First-principles data

1. pseudobrookite-type MgTi2O5: HSE06 calculated band-gap energy 4.5 eV [experimental value: band gap 3.6 eV (298 K)]
2. CsYZn2Po4 [No. 164]: r2SCAN calculated band-gap energy 0.2 eV
3. cubic KCdF3 [Pm-3m]: WC calculated band-gap energy 2.9 eV
4. cubic BP, +0.75% biaxial strain in the (110) plane: PBE calculated band-gap energy 1.2 eV [experimental value: unstrained BP (zincblende, F-43m): band gap 2.1 eV (300 K)]